Computed values

CLa2Mo2Si2 (C2/m) | r²SCAN | ε2^inter(0.5 eV) 34 | ε2^inter(0.75 eV) 31 | ε2^inter(1 eV) 30 | ε2^inter(1.25 eV) 25 | ε2^inter(1.5 eV) 24 | ε2^inter(2 eV) 20
Ag3Au8(100) (C2/m), film 13.2 angstroms in thickness | r²SCAN+SOC | average DOS within approximately ±0.2 eV of the Fermi level 0.262 states/eV per atom
Al5Ti3 (I4/mmm) | r²SCAN | reflectance at 450 nm 52 % | reflectance at 550 nm 55 % | reflectance at 633 nm 57 % | reflectance at 650 nm 58 %
alpha-Ga4GeO8 | r²SCAN + spin-orbit coupling | spin splitting of the valence band 0.00 meV | coefficient α of the SOC-induced valence-band spin splitting 0.00 eV Å | spin splitting ΔCB 0.00 meV | coefficient α of the linear-in-k spin splitting in the conduction band 0.00 eV Å
BaPd4Sn12 (Im-3) | r²SCAN+DMFT at 600 K with a fixed double counting | magnetic-ion character at the poorer band edge in DMFT, set to 0 if gapless or if a wide band determines the gap 0.00 %
FeTiN2 (I41/amd) | r²SCAN | theoretical density 5.78 g/cm^3 | formation energy ΔEcp relative to the most competing phases 77 meV/atom | E_coh per atom 5.72 eV per atom | N(EF) 0.31 per eV per atom
Ba6Sr (R-3m) | r²SCAN | net magnetization 0.00 μB per atom
tetragonal ZnIn2Se4 (100) contacted by cubic TbHg (100) | r²SCAN+rVV10 with HSE06 band edges (remark: this method failed a lab check: a barrier's change between two metals on one substrate; 4f levels left out) | Ec − EF at the interface 0.08 eV | EF − Ev at the interface 1.74 eV
cubic NaCl (100)/cubic ZrOS (110) interface, fit 2 | r²SCAN+rVV10 with HSE06 band edges | valence band offset (NaCl relative to ZrOS) -1.58 eV | conduction band offset (NaCl relative to ZrOS) 1.62 eV
La5Cu2Zn5 (C2/m) | r²SCAN | energy width ΔE of the hyperbolic window 0.00 eV | mean ε2 over 800–2500 nm (interband only, no Drude term) 50
Sc2TiN3 (I4/mmm) | r²SCAN | unscreened plasma frequency 5.0 eV | ⟨v_F²⟩^(1/2) 0.68 ×10⁶ m/s | sum of the spin-up and spin-down DOS at the Fermi energy 0.22 per eV per atom | λ 0.44 | electron–phonon transport coupling constant λtr 0.57 | phonon energy at which the cumulative transport electron-phonon coupling reaches half its total 33 meV
ZnAlSiN3 (I-42d), (107) surface | r²SCAN+rVV10 (remark: may be polar) | specific surface energy 2.92 J/m^2
Be3Cu2Te4(100) (P-4m2) | r²SCAN+rVV10 (remark: may be polar) | specific surface energy 0.48 J/m^2
Cmce Ga(001) on Fm-3m BaF2(111) | r²SCAN+rVV10 with HSE06 band edges (remark: this method failed a lab check: a barrier's change between two metals on one substrate) | Ec − EF at the interface 2.50 eV | EF − Ev at the interface 6.34 eV
Br6HgTl2U (P1) | r²SCAN+U shifted to the HSE06 gap | refractive index in the long-wavelength limit 1.90 | optical dielectric constant 3.61 | index of refraction n for 589 nm light 1.97 | static electronic birefringence 0.042 | birefringence value (Δn) at λ = 589 nm 0.048 | reciprocal dispersive power 18
Rh2SrZn5 (Immm) | r²SCAN | ε2^inter(3 eV) 7.2 | ε2^inter(5 eV) 4.2